CsSmGeSe4 in P212121 by BEEF-vdW → unit cell volume (Z = 4) 940.0 Å³, volume per atom 33.57 Å³
tetragonal Al1 Ga1 H2 Nb2 Ti4 in I4/mmm by GGA-PBEsol → conventional cell volume 266.2 Å³, number of formula units Z 2
triclinic Al8 As8 B1 Ga7 P8 in P1 by r2SCANh → unit cell volume 666.6 Å³, number of formula units Z 1, volume per atom 20.83 Å³
cubic Hg3 Te4 Zn1 in P-43m by WC → conventional cell volume 264.4 Å³, number of formula units Z 1, volume per atom 33.05 Å³
hexagonal As1 Au1 Ca1 in P6_3/mmc by GGA-PBE → cell volume 137.6 Å³, number of formula units Z 2, volume per atom 22.94 Å³
orthorhombic Eu1 F1 N3 in Cmcm by r²SCAN → cell volume (Z = 4) 324.6 Å³
O in Cmcm by PET-OMat-S+D3(BJ) (machine-learned potential) → cell volume (8 atoms) 104.9 Å³
trigonal In7 Sn2 in P-31m by r²SCAN → cell volume V 239.3 Å³, number of formula units Z 1
tetragonal B2 Fe5 Hf2 Ta1 in P4/mbm by r²SCAN → unit cell volume 235.2 Å³, number of formula units Z 2, volume per atom 11.76 Å³
monoclinic In1 Pb1 Te1 in C2/m by optPBE-vdW → volume of the unit cell 482.4 Å³, number of atoms in the cell 12, volume per atom 40.20 Å³
triclinic As1 S5 Sc4 Y2 in P1 by GGA-PBEsol → unit cell volume (12 atoms) 224.5 Å³
MoRu2Ni in P-6m2 by GGA-PBE → conventional cell volume 54.90 Å³, number of formula units Z 1